{"compound": "C40 CrSi2", "space_group": "P6222, no. 180", "system": "Ir_Cr center, sublattice concentration 1/9", "method": "LDA", "remark": "doubtful: it includes the strain energy of another functional's geometry", "substitution energy [eV]": 1.9}
{"compound": "RaHfO3 (radium hafnium oxide)", "space_group": "Pm-3m, no. 221", "system": "K_Ra center, sublattice concentration 1/8", "method": "r2SCAN+rVV10", "remark": "doubtful: it includes the strain energy of another functional's geometry", "substitution energy [eV]": 4.4}
{"compound": "3C-CSi", "system": "Li_Si center, sublattice concentration 1/27", "method": "GGA-PBEsol", "remark": "doubtful", "substitution energy [eV]": 5.5}
{"compound": "zinc-blende Si0.5Sn0.5", "system": "Sb_Sn center, sublattice concentration 1/16", "method": "r²SCAN", "substitution energy [eV]": 1.0}
{"compound": "AlAs3Ga3P", "space_group": "Pmm2, no. 25", "system": "Cd_Ga center (next to 3 As and 1 P), sublattice concentration 1/12", "method": "PBEsol+D3(BJ)", "remark": "doubtful: it includes the strain energy of another functional's geometry", "substitution energy [eV]": 1.3}
{"compound": "C2HgIKN2", "space_group": "Cmcm, no. 63", "system": "Ga_Hg center, sublattice concentration 1/6", "method": "r²SCAN", "substitution energy [eV]": 0.5}
{"compound": "rhombohedral CuLaO3", "system": "Zr_Cu center, sublattice concentration 1/8", "method": "PET-MAD-S 1.6 (machine-learned potential)", "substitution energy [eV]": -7.9}
{"compound": "CdIn2O4 (cadmium indium oxide)", "space_group": "I41/amd, no. 141", "system": "W_Cd center, sublattice concentration 1/4", "method": "WC", "remark": "doubtful: it includes the strain energy of another functional's geometry", "substitution energy [eV]": 2.6}
{"compound": "O4SiZn2", "space_group": "I-42d, no. 122", "system": "As_Zn center, sublattice concentration 1/8", "method": "SevenNet-l3i5 (machine-learned potential)", "substitution energy [eV]": 3.2}
{"compound": "IrPtSi (iridium platinum silicide)", "space_group": "F-43m, no. 216", "system": "As_Si center, sublattice concentration 1/8", "method": "r2SCAN+SOC", "substitution energy [eV]": 1.7}
{"compound": "InGa4N5", "space_group": "Imm2", "system": "Si substituting for N (next to 2 Ga and 2 In), 1 in 15", "method": "MACE-MPA-0 (machine-learned potential)", "substitution energy [eV]": 3.5}
{"compound": "La8RuIrPt2 intermetallic", "space_group": "P2/m, no. 10", "system": "Ag_Pt center, sublattice concentration 1/8", "method": "MACE-MPA-0 (machine-learned potential)", "substitution energy [eV]": 2.4}
{"compound": "Mg3Y3Ir2Al intermetallic", "space_group": "P31m, no. 157", "system": "Pd_Ir center, sublattice concentration 1/6", "method": "HSE", "remark": "doubtful: it includes the strain energy of another functional's geometry", "substitution energy [eV]": -0.4}
{"compound": "Zr4GaC2 (zirconium gallium carbide)", "space_group": "Cmcm, no. 63", "system": "Hf_Zr center (4-fold site), sublattice concentration 1/24", "method": "PET-OMAD-S (machine-learned potential)", "substitution energy [eV]": 0.1}